First-principles data

[r²SCAN] Ti6Sb2N [P-3m1]: unscreened Drude plasma frequency ħω_p = 2.47 eV, minimum Drude plasma frequency over polarization directions = 2.41 eV, lowest-energy plasmon = 18.01 eV, LSPR quality factor −ε′/ε″ (λ = 633 nm) = 0.18, solar absorptivity of the opaque material = 44 %, visible light transmittance of a 10 nm film = 30 %
[r²SCAN] RuMoNb14 [Cmmm]: Fermi-level density of states = 1.02 per eV per atom
[r²SCAN] LaCoSi2 [R-3m]: La 5d contribution to N(EF) in states per eV per La atom = 0.42, La 4f contribution to N(EF) in states per eV per La atom = 0.073, Co 3d contribution to N(EF) in states per eV per Co atom = 0.63, Si 3p contribution to N(EF) in states per eV per Si atom = 0.23
[r²SCAN] AlGa4Fe [I4/mcm]: average volume per atom = 16 Å³ per atom
[HSE06 + SOC] β-dialuminium titanium pentaoxide [Cmcm], p-type transport: thermoelectric power (TEP) at 300 K with doping of 1e+18 per cubic centimetre = 515 uV/K, thermoelectric power (TEP) at 300 K with doping of 1e+19 per cubic centimetre = 319 uV/K, thermoelectric power (TEP) at 300 K with doping of 1e+20 per cubic centimetre = 142 uV/K, thermoelectric power (TEP) at 300 K with doping of 1e+21 per cubic centimetre = 61 uV/K
[r²SCAN] Hf2Fe5GeB2 [P4/mbm]: ρλ product along the least favorable axis = 41.6 ×10⁻¹⁶ Ω m², degree of transport spin polarisation = 25 %
[r2SCAN+U] MoSn3Ba4O12 [I4/mmm]: energy above the convex hull = 12 meV atom⁻¹, density = 7.07 g/cm³, energy of formation including the spin-orbit interaction = -2.558 eV per atom
[PET-OMAD-S (machine-learned potential)] AuPdCuLa [Pmmm]: min. optical phonon freq. at Γ (imag. as negative) = -57.97 cm⁻¹